When Al5As3Se3 (space group Pmm2) is calculated with diffusion Monte Carlo on cohesion (with LDA's fixed nodes, against r2SCAN+rVV10), the DMC correction to E$_{coh}$ is -0.11 eV atom⁻¹.